r²SCAN run on rock-salt AsHo finished: convex hull distance ΔE_hull = 0.0 meV/atom, electronic density of states at the Fermi level N(EF) = 0.08 per eV per atom, unrenormalised electronic heat capacity coefficient = 0.38 mJ/(mol K²), density = 8.28 g/cm^3
r²SCAN run on CGaSc2 (P63/mmc) finished: convex hull distance ΔE_hull = 70 meV/atom, cohesive energy = 5.25 eV per atom, electronic density of states at the Fermi level N(EF) = 0.56 per eV per atom, unrenormalised electronic heat capacity coefficient = 5.32 mJ/(mol K²), density = 4.13 g/cm^3